Computed values

## Li5AgTa2Te8 in P-42m
DFT-r2SCAN results
modulus of rigidity: 5 GPa
modulus of elasticity in tension: 12 GPa

## Pd4Ag3 in R-3m
DFT-r2SCAN results
modulus of rigidity: 50 GPa
modulus of elasticity in tension: 134 GPa

## La3YBi2 in P-4m2
r²SCAN+rVV10 results
modulus of rigidity: 25.0 GPa
modulus of elasticity in tension: 64.5 GPa
Poisson's ratio: 0.29
crystal density: 7.62 g/cm^3
modulus of hydrostatic compression: 51.8 GPa
universal anisotropy factor A_U: 0.48

## BaMgAgAs2 in I-4m2
DFT-r2SCAN results
modulus of rigidity: 21.6 GPa
modulus of elasticity in tension: 56.6 GPa
Poisson's ratio: 0.31
crystal density: 5.69 g/cm^3
modulus of hydrostatic compression: 48.1 GPa
universal anisotropy factor A_U: 0.98

## C4H8AgNO2S in P212121
r²SCAN+rVV10 results
modulus of rigidity: 9.1 GPa
modulus of elasticity in tension: 23.9 GPa
Poisson's ratio: 0.32
crystal density: 2.51 g/cm^3
modulus of hydrostatic compression: 17.3 GPa
universal anisotropy factor A_U: 3.2

## YPt2AlSi in P4/nmm
DFT-r2SCAN results
modulus of rigidity: 36.0 GPa
modulus of elasticity in tension: 100 GPa
Poisson's ratio: 0.39
crystal density: 10 g/cm^3
modulus of hydrostatic compression: 152 GPa
universal anisotropy factor A_U: 2.9

## Bi2MgTe4 in R-3m
r²SCAN+rVV10 results
modulus of rigidity: 18.8 GPa
modulus of elasticity in tension: 47.1 GPa
Poisson's ratio: 0.25
crystal density: 6.94 g/cm^3
modulus of hydrostatic compression: 30.2 GPa
universal anisotropy factor A_U: 0.89

## TiTa2Si6 in C222
DFT-r2SCAN results
modulus of rigidity: 150 GPa
modulus of elasticity in tension: 353 GPa
Poisson's ratio: 0.18
crystal density: 7.48 g/cm^3
modulus of hydrostatic compression: 180 GPa
universal anisotropy factor A_U: 0.10

## LaGaAl2 in Ama2
DFT-r2SCAN results
modulus of rigidity: 43.2 GPa
modulus of elasticity in tension: 107 GPa
Poisson's ratio: 0.23
crystal density: 4.92 g/cm^3
modulus of hydrostatic compression: 65.9 GPa
universal anisotropy factor A_U: 0.80

## RuSn2 in I4/mcm
DFT-r2SCAN results
modulus of rigidity: 68.3 GPa
modulus of elasticity in tension: 175 GPa
Poisson's ratio: 0.28
crystal density: 9.57 g/cm^3
modulus of hydrostatic compression: 133 GPa
universal anisotropy factor A_U: 0.01

## Si3B22C4 in Cm
DFT-r2SCAN results
modulus of rigidity: 183 GPa
modulus of elasticity in tension: 431 GPa

## Sc2TcCu in P4/mmm
DFT-r2SCAN results
modulus of rigidity: 36 GPa
modulus of elasticity in tension: 98 GPa

## KLuP2O7 in P21/c
DFT-r2SCAN results
modulus of rigidity: 26.1 GPa
modulus of elasticity in tension: 63.5 GPa
Poisson's ratio: 0.22
crystal density: 3.85 g/cm^3
modulus of hydrostatic compression: 35.3 GPa
universal anisotropy factor A_U: 2.3

## Rb3NaW2O8 in P-3m1
r²SCAN+rVV10 results
modulus of rigidity: 18 GPa
modulus of elasticity in tension: 47 GPa

## TcNi in I41/amd
DFT-r2SCAN results
modulus of rigidity: 109 GPa
modulus of elasticity in tension: 290 GPa

## PdPt2AgB in P4/mmm
DFT-r2SCAN results
modulus of rigidity: 51.2 GPa
modulus of elasticity in tension: 141 GPa
Poisson's ratio: 0.37
crystal density: 14 g/cm^3
modulus of hydrostatic compression: 186 GPa
universal anisotropy factor A_U: 2.5